First-principles data

- Nb2WAu2 (I4/mmm, tetragonal): DFT-HSE06 (remark: without LO-TO splitting) highest Γ-point phonon frequency 225 cm^-1
- Sr2Pd5Cu5 (Pmmm): DFT-r2SCAN imaginary part of the interband dielectric function at 3 eV 10, imaginary part of the interband dielectric function at 5 eV 4.5
- NbTeF2 (P6/mmm, hexagonal): r²SCAN+rVV10 ΔEf -2.16 eV/atom
- Cs3Ti3Te11 (P2_1/c, monoclinic): r²SCAN+rVV10 convex hull distance ΔE_hull 0.0 meV/atom, atomization energy per atom 3.50 eV/atom, mass per unit volume 5.16 g/cm³, heat of formation with spin-orbit effects included -0.869 eV/atom